| formula | space group | functional | result | observed |
|---|---|---|---|---|
| SrSc4O6 | Cmcm | r2SCAN | shear modulus G 86.3 GPa; Young's modulus (Y) 219 GPa; ν 0.27; calculated density 4.55 g/cc; inverse volume compressibility 159 GPa; universal anisotropy index (5G_V/GR + KV/KR − 6) 0.19 | - |
| BeLuLa3S7 | #173 | r2SCAN | shear modulus G 31.6 GPa; Young's modulus (Y) 79.1 GPa; ν 0.25; calculated density 4.82 g/cc; inverse volume compressibility 53.3 GPa; universal anisotropy index (5G_V/GR + KV/KR − 6) 0.05 | - |
| Mo4N3 | Imm2 | r2SCAN | shear modulus G 185 GPa; Young's modulus (Y) 473 GPa; ν 0.28; calculated density 9.31 g/cc; inverse volume compressibility 356 GPa; universal anisotropy index (5G_V/GR + KV/KR − 6) 0.04 | - |
| KCr3S5 | C2/m | r2SCAN | shear modulus G 37.7 GPa; Young's modulus (Y) 93.0 GPa; ν 0.23; calculated density 3.42 g/cc; inverse volume compressibility 55.3 GPa; universal anisotropy index (5G_V/GR + KV/KR − 6) 0.50 | - |
| Tl2TeI6 | #14 | r2SCAN+rVV10 | shear modulus G 5.7 GPa; Young's modulus (Y) 15.2 GPa; ν 0.35; calculated density 5.98 g/cc; inverse volume compressibility 16.3 GPa; universal anisotropy index (5G_V/GR + KV/KR − 6) 1.5 | - |
| Al6Mg9Na8SiP16 | #1 | r2SCAN | shear modulus G 30 GPa; Young's modulus (Y) 73 GPa | - |
| AgCrSnS4 | Imma | r2SCAN | shear modulus G 31.0 GPa; Young's modulus (Y) 82.2 GPa; ν 0.33; calculated density 4.69 g/cc; inverse volume compressibility 78.4 GPa; universal anisotropy index (5G_V/GR + KV/KR − 6) 0.57 | AgCrSnS4 (cubic, Fd-3m): density = 4.752 g/cm³ (polycrystal, X-ray density from lattice parameter) |
| PtSrGeSi | #63 | r2SCAN | shear modulus G 42.2 GPa; Young's modulus (Y) 109 GPa; ν 0.30; calculated density 7.68 g/cc; inverse volume compressibility 89.7 GPa; universal anisotropy index (5G_V/GR + KV/KR − 6) 0.15 | - |
| Cr4As3P | #25 | r2SCAN | shear modulus G 62.0 GPa; Young's modulus (Y) 156 GPa; ν 0.25; calculated density 5.94 g/cc; inverse volume compressibility 106 GPa; universal anisotropy index (5G_V/GR + KV/KR − 6) 1.1 | - |
| MgHf4SnC2 | P-6m2 | r2SCAN | shear modulus G 77.5 GPa; Young's modulus (Y) 192 GPa; ν 0.24; calculated density 10.3 g/cc; inverse volume compressibility 122 GPa; universal anisotropy index (5G_V/GR + KV/KR − 6) 0.37 | - |
| Sc2CF2 | #164 | r2SCAN+rVV10 | shear modulus G 63.9 GPa; Young's modulus (Y) 155 GPa; ν 0.21; calculated density 3.82 g/cc; inverse volume compressibility 58.8 GPa; universal anisotropy index (5G_V/GR + KV/KR − 6) 4.5 | - |
| SnZrMg14 | #38 | r2SCAN | shear modulus G 21.2 GPa; Young's modulus (Y) 55.1 GPa; ν 0.30; calculated density 2.55 g/cc; inverse volume compressibility 45.7 GPa; universal anisotropy index (5G_V/GR + KV/KR − 6) 0.51 | - |
| Sc2(SeO3)(SeO4)(TeO3) | P21/c | r2SCAN+rVV10 | shear modulus G 29 GPa; Young's modulus (Y) 71 GPa | - |
| CoSc2S4 | Fd-3m | r2SCAN | shear modulus G 36 GPa; Young's modulus (Y) 94 GPa | - |
| RuLa2 | #62 | r2SCAN | shear modulus G 17.6 GPa; Young's modulus (Y) 47.0 GPa; ν 0.33; calculated density 7.51 g/cc; inverse volume compressibility 47.0 GPa; universal anisotropy index (5G_V/GR + KV/KR − 6) 0.39 | - |
| Al2Sr3O6 | #139 | r2SCAN | shear modulus G 75.8 GPa; Young's modulus (Y) 191 GPa; ν 0.26; calculated density 4.83 g/cc; inverse volume compressibility 133 GPa; universal anisotropy index (5G_V/GR + KV/KR − 6) 1.4 | - |